compound, symmetry, case, measured, functional, result
potassium azide, R-3m, -, "KN3 (I4/mcm): electronic permittivity = 2.3, size of the birefringence = 0.14 (at 589 nm, approximate value)", DFT (PBEsol), "lowest optical phonon frequency at Γ (imaginary shown as negative) 128.4 cm^-1; orientationally averaged electronic relative permittivity εr,∞ 2.232; n_avg (long-wavelength limit, mean over directions) 1.494; ne − no 0.384"
D022 TiAl3, I4/mmm, +0.8% uniaxial strain along [001], -, DFT (LDA), lowest optical phonon frequency at Γ (imaginary shown as negative) 199.1 cm^-1
Al3P2As, Imm2, -, -, DFT (LDA), lowest optical phonon frequency at Γ (imaginary shown as negative) 110.5 cm^-1
ScAlN2, P-4m2, -, -, DFT (PBEsol), "lowest optical phonon frequency at Γ (imaginary shown as negative) 268.9 cm^-1; Tr(κL)/3 at room temperature 83.30 W/m·K; κph(300 K) perpendicular to the c axis 96.60 W/m·K; lattice thermal conductivity parallel to c (300 K) 56.70 W/m·K; mean phonon thermal conductivity κph at room temperature, excluding phonon-isotope scattering 83.36 W/m·K"